With DFT-r2SCAN, we obtain for orthorhombic BiMg₂VO₆ in Pnma a Pugh's ratio B/G of 2.02, a speed of sound (longitudinal) of 5.33 km/s, a transverse sound velocity of 2.91 km/s, a v_m of 3.24 km/s, a Debye temperature (Θ_D) of 409 K and an amorphous limit of the lattice thermal conductivity of 1.1 W m⁻¹ K⁻¹.
With r²SCAN+rVV10, we obtain for tetragonal AgAlSiSe₄ in I4̄ a Pugh's ratio B/G of 2.33, a speed of sound (longitudinal) of 3.69 km/s, a transverse sound velocity of 1.93 km/s, a v_m of 2.16 km/s, a Debye temperature (Θ_D) of 220 K and an amorphous limit of the lattice thermal conductivity of 0.49 W m⁻¹ K⁻¹.
With r²SCAN+U, we obtain for monoclinic CoMo₂Sb₂O₁₀ in C2/c a Pugh's ratio B/G of 1.72, a speed of sound (longitudinal) of 3.90 km/s, a transverse sound velocity of 2.23 km/s, a v_m of 2.48 km/s, a Debye temperature (Θ_D) of 310 K and an amorphous limit of the lattice thermal conductivity of 0.82 W m⁻¹ K⁻¹.
Calculations on monoclinic Na₂Mo₃Te₃O₁₆ in C2 with DFT-r2SCAN yield a Pugh's ratio B/G of 1.68, a speed of sound (longitudinal) of 3.62 km/s, a transverse sound velocity of 2.08 km/s, a v_m of 2.31 km/s, a Debye temperature (Θ_D) of 285 K and an amorphous limit of the lattice thermal conductivity of 0.74 W m⁻¹ K⁻¹.
Calculations on SrNiF6 in R-3m with r²SCAN+U yield a Pugh's ratio B/G of 2.26, a speed of sound (longitudinal) of 4.87 km/s, a transverse sound velocity of 2.57 km/s, a v_m of 2.87 km/s, a Debye temperature (Θ_D) of 373 K and an amorphous limit of the lattice thermal conductivity of 1.1 W m⁻¹ K⁻¹.
Calculations on orthorhombic La₄SnBiO in Cmcm with r²SCAN+rVV10 (remark: metallic, and in good metals electrons carry most of the heat) yield a Pugh's ratio B/G of 1.89, a speed of sound (longitudinal) of 3.74 km/s, a transverse sound velocity of 2.08 km/s, a v_m of 2.32 km/s, a Debye temperature (Θ_D) of 223 K and an amorphous limit of the lattice thermal conductivity of 0.46 W m⁻¹ K⁻¹.
Calculations on parakeldyshite (Na₂ZrSi₂O₇) in P1̄ with DFT-r2SCAN yield a Pugh's ratio B/G of 1.54, a speed of sound (longitudinal) of 5.70 km/s, a transverse sound velocity of 3.37 km/s, a v_m of 3.73 km/s, a Debye temperature (Θ_D) of 480 K and an amorphous limit of the lattice thermal conductivity of 1.3 W m⁻¹ K⁻¹.
With DFT-r2SCAN, we obtain for monoclinic La₈Mg₂Zn in C2/m (remark: metallic, and in good metals electrons carry most of the heat) a Pugh's ratio B/G of 1.99, a speed of sound (longitudinal) of 3.10 km/s, a transverse sound velocity of 1.70 km/s, a v_m of 1.90 km/s, a Debye temperature (Θ_D) of 175 K and an amorphous limit of the lattice thermal conductivity of 0.35 W m⁻¹ K⁻¹.
With r²SCAN+rVV10, we obtain for Ruddlesden–Popper Ba₃Hf₂S₇ in I4/mmm a Pugh's ratio B/G of 1.88, a speed of sound (longitudinal) of 4.75 km/s, a transverse sound velocity of 2.65 km/s, a v_m of 2.95 km/s, a Debye temperature (Θ_D) of 296 K and an amorphous limit of the lattice thermal conductivity of 0.64 W m⁻¹ K⁻¹.
Calculations on tetragonal Rh₄PtGa₅ in P4/mmm with DFT-r2SCAN (remark: metallic, and in good metals electrons carry most of the heat) yield a Pugh's ratio B/G of 4.49, a speed of sound (longitudinal) of 4.81 km/s, a transverse sound velocity of 1.99 km/s, a v_m of 2.25 km/s, a Debye temperature (Θ_D) of 280 K and an amorphous limit of the lattice thermal conductivity of 0.85 W m⁻¹ K⁻¹.
With DFT-r2SCAN, we obtain for CeCoC2 in Cc (remark: metallic, and in good metals electrons carry most of the heat) a Pugh's ratio B/G of 1.83, a speed of sound (longitudinal) of 6.00 km/s, a transverse sound velocity of 3.37 km/s, a v_m of 3.75 km/s, a Debye temperature (Θ_D) of 478 K and an amorphous limit of the lattice thermal conductivity of 1.3 W m⁻¹ K⁻¹.
Calculations on Al(SO4)F in C2/c with DFT-r2SCAN yield a Pugh's ratio B/G of 1.75, a speed of sound (longitudinal) of 7.24 km/s, a transverse sound velocity of 4.12 km/s, a v_m of 4.58 km/s, a Debye temperature (Θ_D) of 614 K and an amorphous limit of the lattice thermal conductivity of 1.7 W m⁻¹ K⁻¹.
With DFT-r2SCAN, we obtain for tetragonal HfPt₇ in I4/mmm (remark: metallic, and in good metals electrons carry most of the heat) a Pugh's ratio B/G of 3.26, a speed of sound (longitudinal) of 4.18 km/s, a transverse sound velocity of 1.95 km/s, a v_m of 2.19 km/s, a Debye temperature (Θ_D) of 261 K and an amorphous limit of the lattice thermal conductivity of 0.72 W m⁻¹ K⁻¹.
Calculations on InGa3N4 in P-43m with DFT-r2SCAN yield a Pugh's ratio B/G of 1.95, a speed of sound (longitudinal) of 6.87 km/s, a transverse sound velocity of 3.79 km/s, a v_m of 4.23 km/s, a Debye temperature (Θ_D) of 544 K and an amorphous limit of the lattice thermal conductivity of 1.5 W m⁻¹ K⁻¹.
Calculations on orthorhombic Ir₃Si₄ in Pnma with DFT-r2SCAN (remark: metallic, and in good metals electrons carry most of the heat) yield a Pugh's ratio B/G of 2.00, a speed of sound (longitudinal) of 5.67 km/s, a transverse sound velocity of 3.11 km/s, a v_m of 3.46 km/s, a Debye temperature (Θ_D) of 423 K and an amorphous limit of the lattice thermal conductivity of 1.1 W m⁻¹ K⁻¹.
Calculations on CrFe2Ni in I-4m2 with DFT-r2SCAN (remark: metallic, and in good metals electrons carry most of the heat) yield a Pugh's ratio B/G of 2.05, a speed of sound (longitudinal) of 5.70 km/s, a transverse sound velocity of 3.10 km/s, a v_m of 3.45 km/s, a Debye temperature (Θ_D) of 453 K and an amorphous limit of the lattice thermal conductivity of 1.3 W m⁻¹ K⁻¹.
With DFT-r2SCAN, we obtain for rhombohedral Ca₄RuO₆ in R3̄c a Pugh's ratio B/G of 2.00, a speed of sound (longitudinal) of 6.83 km/s, a transverse sound velocity of 3.74 km/s, a v_m of 4.17 km/s, a Debye temperature (Θ_D) of 532 K and an amorphous limit of the lattice thermal conductivity of 1.5 W m⁻¹ K⁻¹.
With r²SCAN+rVV10, we obtain for cubic Ag₃TiS₄ in P4̄3m (remark: metallic, and in good metals electrons carry most of the heat) a Pugh's ratio B/G of 3.48, a speed of sound (longitudinal) of 3.16 km/s, a transverse sound velocity of 1.44 km/s, a v_m of 1.62 km/s, a Debye temperature (Θ_D) of 162 K and an amorphous limit of the lattice thermal conductivity of 0.38 W m⁻¹ K⁻¹.
With DFT-r2SCAN, we obtain for orthorhombic Ti₂Pd₂Au in Cmcm (remark: metallic, and in good metals electrons carry most of the heat) a Pugh's ratio B/G of 2.93, a speed of sound (longitudinal) of 4.80 km/s, a transverse sound velocity of 2.33 km/s, a v_m of 2.61 km/s, a Debye temperature (Θ_D) of 309 K and an amorphous limit of the lattice thermal conductivity of 0.83 W m⁻¹ K⁻¹.
With DFT-r2SCAN, we obtain for BaCaAu2Sn2 in P-3m1 (remark: metallic, and in good metals electrons carry most of the heat) a Pugh's ratio B/G of 1.68, a speed of sound (longitudinal) of 3.47 km/s, a transverse sound velocity of 2.00 km/s, a v_m of 2.22 km/s, a Debye temperature (Θ_D) of 220 K and an amorphous limit of the lattice thermal conductivity of 0.46 W m⁻¹ K⁻¹.
With DFT-r2SCAN, we obtain for trigonal CaLaPt₂Ga₂ in P3̄m1 (remark: metallic, and in good metals electrons carry most of the heat) a Pugh's ratio B/G of 3.49, a speed of sound (longitudinal) of 3.38 km/s, a transverse sound velocity of 1.54 km/s, a v_m of 1.73 km/s, a Debye temperature (Θ_D) of 185 K and an amorphous limit of the lattice thermal conductivity of 0.46 W m⁻¹ K⁻¹.
With DFT-r2SCAN, we obtain for monoclinic Sr₈Mg₂Ag in C2/m (remark: metallic, and in good metals electrons carry most of the heat) a Pugh's ratio B/G of 2.22, a speed of sound (longitudinal) of 2.93 km/s, a transverse sound velocity of 1.56 km/s, a v_m of 1.74 km/s, a Debye temperature (Θ_D) of 147 K and an amorphous limit of the lattice thermal conductivity of 0.27 W m⁻¹ K⁻¹.
With DFT-r2SCAN, we obtain for orthorhombic Sr₂Ag₄Zn₅ in Fmmm (remark: metallic, and in good metals electrons carry most of the heat) a Pugh's ratio B/G of 2.73, a speed of sound (longitudinal) of 3.65 km/s, a transverse sound velocity of 1.81 km/s, a v_m of 2.03 km/s, a Debye temperature (Θ_D) of 220 K and an amorphous limit of the lattice thermal conductivity of 0.53 W m⁻¹ K⁻¹.
Calculations on orthorhombic Y₂RuPdAl₄ in Amm2 with DFT-r2SCAN (remark: metallic, and in good metals electrons carry most of the heat) yield a Pugh's ratio B/G of 2.23, a speed of sound (longitudinal) of 5.19 km/s, a transverse sound velocity of 2.75 km/s, a v_m of 3.07 km/s, a Debye temperature (Θ_D) of 343 K and an amorphous limit of the lattice thermal conductivity of 0.83 W m⁻¹ K⁻¹.
With DFT-r2SCAN, we obtain for tetragonal La₂VPt₃Ge₄ in P4̄m2 (remark: metallic, and in good metals electrons carry most of the heat) a Pugh's ratio B/G of 2.36, a speed of sound (longitudinal) of 4.41 km/s, a transverse sound velocity of 2.30 km/s, a v_m of 2.57 km/s, a Debye temperature (Θ_D) of 284 K and an amorphous limit of the lattice thermal conductivity of 0.69 W m⁻¹ K⁻¹.
With DFT-r2SCAN, we obtain for tetragonal Y₂Pd₄GaAl₃ in P4̄m2 (remark: metallic, and in good metals electrons carry most of the heat) a Pugh's ratio B/G of 5.07, a speed of sound (longitudinal) of 4.62 km/s, a transverse sound velocity of 1.83 km/s, a v_m of 2.07 km/s, a Debye temperature (Θ_D) of 234 K and an amorphous limit of the lattice thermal conductivity of 0.66 W m⁻¹ K⁻¹.
With DFT-r2SCAN, we obtain for cubic YMgAgIn in F4̄3m (remark: metallic, and in good metals electrons carry most of the heat) a Pugh's ratio B/G of 2.49, a speed of sound (longitudinal) of 4.02 km/s, a transverse sound velocity of 2.06 km/s, a v_m of 2.31 km/s, a Debye temperature (Θ_D) of 243 K and an amorphous limit of the lattice thermal conductivity of 0.57 W m⁻¹ K⁻¹.
Calculations on orthorhombic BaZnSe₂ in Pnma with r²SCAN+rVV10 yield a Pugh's ratio B/G of 2.27, a speed of sound (longitudinal) of 3.57 km/s, a transverse sound velocity of 1.88 km/s, a v_m of 2.10 km/s, a Debye temperature (Θ_D) of 204 K and an amorphous limit of the lattice thermal conductivity of 0.43 W m⁻¹ K⁻¹.
With r²SCAN+rVV10, we obtain for C7H6ClNS in P-1 a Pugh's ratio B/G of 1.90, a speed of sound (longitudinal) of 3.71 km/s, a transverse sound velocity of 2.06 km/s, a v_m of 2.30 km/s, a Debye temperature (Θ_D) of 308 K and an amorphous limit of the lattice thermal conductivity of 0.88 W m⁻¹ K⁻¹.
Calculations on monoclinic Zr₂Te₃ in C2/m with r²SCAN+rVV10 (remark: metallic, and in good metals electrons carry most of the heat) yield a Pugh's ratio B/G of 1.60, a speed of sound (longitudinal) of 3.91 km/s, a transverse sound velocity of 2.28 km/s, a v_m of 2.53 km/s, a Debye temperature (Θ_D) of 247 K and an amorphous limit of the lattice thermal conductivity of 0.51 W m⁻¹ K⁻¹.
With DFT-r2SCAN, we obtain for orthorhombic Co₃Ga in Pmmn (remark: metallic, and in good metals electrons carry most of the heat) a Pugh's ratio B/G of 3.21, a speed of sound (longitudinal) of 5.48 km/s, a transverse sound velocity of 2.57 km/s, a v_m of 2.90 km/s, a Debye temperature (Θ_D) of 384 K and an amorphous limit of the lattice thermal conductivity of 1.2 W m⁻¹ K⁻¹.
With DFT-r2SCAN, we obtain for monoclinic Sc₂Co₂Zn in C2/c (remark: metallic, and in good metals electrons carry most of the heat) a Pugh's ratio B/G of 2.88, a speed of sound (longitudinal) of 5.06 km/s, a transverse sound velocity of 2.46 km/s, a v_m of 2.77 km/s, a Debye temperature (Θ_D) of 329 K and an amorphous limit of the lattice thermal conductivity of 0.89 W m⁻¹ K⁻¹.